First-principles data

crystal, space group, theory, result
MgCdB24C4, Imm2, r²SCAN, density ρ 3.34 g/cm3; cohesive energy (E_coh) 6.16 eV/atom
Na2CaS3, P-1, r²SCAN, average net Bader charge per Na atom 0.86 e; average net Bader charge per Ca atom 1.50 e; average net Bader charge per S atom -1.07 e
Zn5Se4Te, Imm2, HSE, computed largest gap near EF 1.950 eV; computed electronic gap between occupied and empty levels 1.950 eV
Ni3MnTe4, P-3m1, r²SCAN, maximum magnetic moment on an individual atom 4.21 μ_B; magnetic polarization J 0.23 T; absolute value of the spin polarization at EF 69 %; FM stabilisation energy against the most favourable competing order 35 meV per magnetic atom